DFT results

orthorhombic FeIr2 (space group Fmmm) by WC -> volume of the conventional unit cell (12 atoms) 157.8 Å³
ScB4N5 (space group I-4) by SevenNet-l3i5 (machine-learned potential) -> volume of the conventional unit cell (Z = 2) 140.8 Å³
alpha-Ti2Be17 by DFT (r2SCAN) -> cell volume V (hexagonal axes, Z = 3) 499.3 Å³
tetragonal HfGeO4 (hafnium germanate) (space group I-4m2) by WC -> unit-cell volume (Z = 2) 150.1 Å³
Ni3Cu5In4 (space group P-3m1) by DFT (r2SCAN) -> unit cell volume 170.4 Å³, number of formula units Z 1
Mn5Co2Ga (space group Pmn21) by DFT (r2SCAN) -> cell volume (16 atoms) 208.3 Å³
orthorhombic Ge2N2O (space group Cmc21) by DFT-PBE -> conventional cell volume (20 atoms) 287.2 Å³
tetragonal SiO2 (silicon dioxide) (space group I-4) by r2SCAN+D3(BJ) -> volume of the unit cell (24 atoms) 372.7 Å³, volume per atom 15.53 Å³
orthorhombic Al(SO4)F (space group Pnna) by hybrid DFT (HSE06) -> volume of the unit cell 747.6 Å³, number of atoms in the cell 56
rhombohedral Ti3Os5Ge2 (space group R-3m) by DFT (r2SCAN) -> volume of the conventional unit cell (hexagonal axes) 425.7 Å³, number of formula units Z 3, volume per atom 14.19 Å³
triclinic Te2O3F2 (space group P-1) by rVV10 -> volume of the unit cell 203.7 Å³, number of formula units Z 2, volume per atom 14.55 Å³
MgAl2SnAs4 (space group I-42m) by HSEsol -> conventional cell volume 393.6 Å³, number of formula units Z 2
monoclinic HfVTe4 (space group P2/m) by rev-vdW-DF2 -> unit cell volume 164.2 Å³, number of atoms in the cell 6, volume per atom 27.37 Å³
Ni4Ag5Sn3 (space group P3m1) by MACE-MPA-0 (machine-learned potential) -> unit cell volume (12 atoms) 197.8 Å³
rhombohedral GeCl3 (space group R-3) by DFT (LDA) -> unit cell volume (hexagonal axes, Z = 6) 645.0 Å³, volume per atom 26.87 Å³
rhombohedral TaSi7C3Ge5 (space group R3m) by DFT (r2SCAN) -> cell volume (hexagonal axes) 827.5 Å³, number of formula units Z 3
TiNbN2 (space group R-3m) by DFT-PBE -> unit cell volume (hexagonal axes) 122.3 Å³, number of atoms in the cell 12, volume per atom 10.19 Å³
orthorhombic FeNiB2 (space group Amm2) by DFT (LDA) -> volume of the unit cell (8 atoms) 60.50 Å³, volume per atom 7.563 Å³
orthorhombic Nb2Ni2SiGe (space group Imma) by TM -> volume of the unit cell 330.0 Å³, number of formula units Z 4
cubic Si3Ge5 (space group P-43m) by DFT (LDA) -> cell volume 167.1 Å³, number of formula units Z 1
monoclinic VNi4P16 (space group C2/c) by DFT (r2SCAN) -> unit cell volume 1198 Å³, number of atoms in the cell 84, volume per atom 14.26 Å³
cubic MgCu3 (space group Pm-3m) by DFT (r2SCAN) -> cell volume 51.60 Å³, number of atoms in the cell 4
monoclinic KRuH2Br8 (space group C2/m) by r2SCAN+rVV10 -> cell volume (24 atoms) 669.1 Å³
monoclinic ZnAsP (space group C2) by DFT-PBEsol -> conventional cell volume (12 atoms) 237.3 Å³
Mn2Cr3GaS8 (space group R-3m) by HISS (remark: not the ground state) -> conventional cell volume (hexagonal axes) 788.7 Å³, number of formula units Z 3
SrRuO3 (space group I4/mcm) by SevenNet-0 (machine-learned potential) -> unit cell volume (20 atoms) 250.9 Å³
rhombohedral Ba13CaAcBi7In6O42 (space group R3) by r2SCANh -> unit cell volume (hexagonal axes) 3209 Å³, number of atoms in the cell 210
WSn (space group P6/mmm) by DFT-PBEsol -> unit cell volume (Z = 3) 125.7 Å³, volume per atom 20.96 Å³
cubic CaCu (space group Pm-3m) by r2SCAN+rVV10 -> volume of the unit cell (Z = 1) 43.35 Å³
rhombohedral Sc2AsTe (space group R-3m) by hybrid DFT (HSE06) -> unit cell volume (hexagonal axes) 272.4 Å³, number of formula units Z 3, volume per atom 22.70 Å³
tetragonal CoSnSi2 (space group P4/mmm) by DFT (r2SCAN) -> unit cell volume 66.08 Å³, number of atoms in the cell 4
orthorhombic Y3NbO7 (space group Cmmm) by PW91 -> conventional cell volume 301.0 Å³, number of formula units Z 2